{"formula": "CuNiLaCa", "sg": "Amm2", "xc": "HSE12s", "volume of the unit cell [Å³]": 192.4, "number of formula units Z": 2}
{"formula": "Bi16Ni7MoO48", "sg": "C2/m", "xc": "r2SCAN+U", "volume of the conventional unit cell [Å³]": 1850, "number of formula units Z": 2, "volume per atom [Å³]": 12.85}
{"formula": "Co2Pt", "sg": "Cmcm", "xc": "PET-OMat-S (machine-learned potential)", "unit cell volume [Å³]": 150.9, "number of formula units Z": 4}
{"formula": "Si2GeO6", "sg": "C2", "xc": "DFT-PBEsol", "cell volume (18 atoms) [Å³]": 236.0}